With MACE-MPA-0 (machine-learned potential), we obtain for In2OSiTi4 [P-3m1, #164] a conventional cell volume of 129.1 Å³, a number of formula units Z of 1 and a volume per atom of 16.14 Å³.